We ran DFT-r2SCAN on Al8 La1 Sc3 (R3m, #160) and found that its E_form is -0.49 eV/atom.
When holes in ZnO (P63mc) is calculated with r²SCAN+SOC (remark: The undoped crystal's own electrons and holes change the coefficient by 10 μV/K or more up to 10¹⁸ per cm³ at 900 K, and the second set's often at heavier doping and lower temperature too. Those values hang on the gap, and on giving electrons and holes the same relaxation time. r2SCAN usually makes a gap too narrow. HSE06 gives these bands a gap of 2.45 eV), the 600 K Seebeck coefficient when doped to 1e+18 carriers per cubic centimeter is 746 μV/K, the 600 K Seebeck coefficient when doped to 1e+19 carriers per cubic centimeter is 548 μV/K, the 600 K Seebeck coefficient when doped to 1e+20 carriers per cubic centimeter is 351 μV/K and the 600 K Seebeck coefficient when doped to 1e+21 carriers per cubic centimeter is 168 μV/K.
We ran DFT-r2SCAN on Ca1 Ga1 Zn1 (P6₃/mmc, #194) and found that its R(450 nm) is 46 %, its R(550 nm) is 64 %, its R(633 nm) is 69 % and its R(650 nm) is 69 %.
When FeSi-type osmium monosilicide is calculated with DFT-r2SCAN, the maximum TSM electromechanical coupling k² is 3.4 %, the highest e_31,f under substrate clamping is 1.31 C m⁻² and the (e_31,f²/ε)_max is 5.8 GPa.